DFT results

r2SCAN+DMFT at 600 K with a fixed double counting predicts that triclinic TiTa4Fe6Sb5 (P1) has a relative resistivity variation (assumed scattering rate 1/τ → 0.1/τ) of 28 % and an electronic contribution to the thermal conductivity of the paramagnetic phase at 600 K (DMFT) of 0.1 W/m·K.

r2SCAN+DMFT at 600 K with a fixed double counting gives orthorhombic Fe6GeTe4Se4 (C222) (double counting: fixed, bands: r2scan, kelvin: 600) a relative resistivity variation (assumed scattering rate 1/τ → 0.1/τ) of 59 %.